{"compound": "amorphous Si92Zr8 oxide", "method": "DFT-r2SCAN", "remark": "a learned potential made the glass", "ε(0)": 4.325}
{"compound": "Hf0.45Zr0.23Si0.18Al0.14O1.333N0.398 glass", "method": "DFT-r2SCAN", "remark": "a learned potential made the glass", "ε(0)": 18.262}
{"compound": "23.5In2O3–44.4SnO2–32.1ZnO glass (mol%)", "method": "DFT-r2SCAN", "remark": "a learned potential made the glass", "ε(0)": 16.582}
{"compound": "Si0.54Al0.46O0.795N0.65 glass", "method": "DFT-r2SCAN", "remark": "a learned potential made the glass", "ε(0)": 8.723}